Calculated properties

Task: estimate the PBE result for aluminum tantalum niobium oxide (Al2TaNbO8) [I-4, No. 82].
Answer: unit-cell volume 236.4 Å³ and number of formula units Z 2

Task: estimate the PBEsol result for Au7Cu [Fmmm].
Answer: unit-cell volume (Z = 4) 525.0 Å³

Q: What does r2SCAN give for Na9Ni7Al12O36 [Amm2]?
A: The unit-cell volume (Z = 2) is 1325 Å³.

Q: What does HSE06 give for Pu [Fddd]?
A: The unit-cell volume is 135.5 Å³ and the number of atoms in the cell is 8.

Task: estimate the PET-OMat-S (machine-learned potential) result for ordered ScTe0.5Se0.5 [R-3m, No. 166].
Answer: unit-cell volume (hexagonal axes) 276.7 Å³, number of atoms in the cell 12 and volume per atom 23.06 Å³

Q: What does PBEsol give for scandium aluminum indium nitride (Sc2AlInN4) [Imma, No. 74]?
A: The unit-cell volume is 348.1 Å³ and the number of formula units Z is 4.

Task: estimate the r2SCAN result for the Zr-Mn-In compound Zr4Mn2In5 [P2/m, No. 10].
Answer: unit-cell volume (11 atoms) 233.0 Å³ and volume per atom 21.18 Å³

Task: estimate the HSE06 result for the Ti-Co compound Ti2Co [I4/mmm, No. 139].
Answer: unit-cell volume 88.77 Å³ and number of formula units Z 2

Q: What does LDA give for bismuth tantalum telluride (BiTaTe4) [C2/m, No. 12]?
A: The unit-cell volume (12 atoms) is 361.1 Å³.

Task: estimate the r2SCAN+rVV10 result for Cs2SbBr5 [I4mm, No. 107].
Answer: unit-cell volume (16 atoms) 625.9 Å³

Task: estimate the r2SCAN+U result for bixbyite-type Ni2O3.
Answer: unit-cell volume 756.0 Å³, number of atoms in the cell 80 and volume per atom 9.450 Å³

Task: estimate the PET-OMAD-S (machine-learned potential) result for palladium germanide (PdGe) [P2_13, No. 198].
Answer: unit-cell volume (8 atoms) 122.3 Å³ and volume per atom 15.28 Å³

Task: estimate the MACE-MPA-0 (machine-learned potential) result for the Fe-Ir-Rh compound FeIr2Rh [Pmm2, No. 25] (remark: not the ground state).
Answer: unit-cell volume (Z = 1) 55.48 Å³

Task: estimate the WC result for Ba2CdSe2F2 [P-4m2].
Answer: unit-cell volume (Z = 1) 170.7 Å³ and volume per atom 24.39 Å³

Q: What does vdW-DF2 give for palladium nickel silicide (PdNiSi2) [Pmm2, No. 25]?
A: The unit-cell volume is 58.01 Å³ and the number of atoms in the cell is 4.

Task: estimate the r2SCAN result for lanthanum cobalt silicide (LaCo2Si2) [Fmmm, No. 69].
Answer: unit-cell volume 320.6 Å³ and number of atoms in the cell 20

Task: estimate the Stillinger-Weber (force field) result for cadmium mercury telluride (CdHg2Te3) [P3m1, No. 156].
Answer: unit-cell volume 202.8 Å³ and number of atoms in the cell 6

Q: What does HSEsol give for sodium lithium thallium bromide (Na2LiTl2Br5) [C2/m, No. 12]?
A: The unit-cell volume is 577.1 Å³ and the number of atoms in the cell is 20.

Task: estimate the PBEsol result for InGaAlAs3 [Pmm2].
Answer: unit-cell volume 294.2 Å³ and number of formula units Z 2

Q: What does MS2 give for Tl2BiP2S7 [C2/c, No. 15]?
A: The unit-cell volume (96 atoms) is 2537 Å³.

Task: estimate the r2SCAN result for AgF2 [I4/mcm].
Answer: unit-cell volume (Z = 8) 331.6 Å³

Q: What does PBEsol give for the Nb-V-W compound NbV4W5 [P4/mmm, No. 123]?
A: The unit-cell volume (Z = 1) is 146.3 Å³.

Task: estimate the r2SCAN result for Ca2LaSbO6 [P2_1/c, No. 14].
Answer: unit-cell volume (20 atoms) 280.1 Å³ and volume per atom 14.00 Å³

Q: What does r2SCAN give for beta-RbCuC2?
A: The unit-cell volume is 99.67 Å³ and the number of atoms in the cell is 4.

Task: estimate the PBEsol result for hafnium titanium palladium arsenide (Hf2TiPd4As4) [Pm, No. 6].
Answer: unit-cell volume 187.2 Å³, number of formula units Z 1 and volume per atom 17.02 Å³

Task: estimate the r2SCAN result for Mo5Si2 [Pmmm].
Answer: unit-cell volume 812.6 Å³, number of atoms in the cell 56 and volume per atom 14.51 Å³

Q: What does r2SCAN+rVV10 give for CsTiO(NO3)3 [P2_1, No. 4]?
A: The unit-cell volume is 449.4 Å³ and the number of atoms in the cell is 30.

Q: What does r2SCAN+rVV10 give for lanthanum palladium antimonide (LaPdSb) [P6_3/mmc, No. 194]?
A: The unit-cell volume (6 atoms) is 151.1 Å³.

Task: estimate the PET-OMat-S (machine-learned potential) result for zinc selenide (ZnSe) [P6_222, No. 180].
Answer: unit-cell volume 127.6 Å³ and number of formula units Z 3

Task: estimate the r2SCAN+rVV10 result for yttrium aluminum nitride (Y3AlN) [Pm-3m, No. 221].
Answer: unit-cell volume 107.6 Å³, number of formula units Z 1 and volume per atom 21.53 Å³

Q: What does PBE0 give for Sr2ThF8 [I4/mmm]?
A: The unit-cell volume (22 atoms) is 391.4 Å³.

Task: estimate the vdW-DF result for Mo6B3C [Amm2].
Answer: unit-cell volume 234.7 Å³ and number of formula units Z 2